Task: estimate the GGA-PBEsol result for Al4CoMn8Ni3 (P-43m) (uniaxially strained by +1.6% along [110]) (remark: doubtful).
Answer: magnetization M 0.41 Bohr magnetons per atom